DFT results

Calculations on AlAsInP in P3m1 with GGA-PBEsol yield a volume of 24 Å³/atom.

Calculations on P213 CoSi(110) on I-42d CuAlTe2(110) with r2SCAN+rVV10 yield a shortest distance across of 2.37 Å and an interface dipole of 0.34 eV.